* Mn2InGa2 (space group No. 65): DFT (PBEsol) (remark: not the ground state) cell volume (10 atoms) 152.3 Å³
* ThPd5Ga2 (space group I4/mmm): DFT (r2SCAN) unit cell volume (16 atoms) 264.5 Å³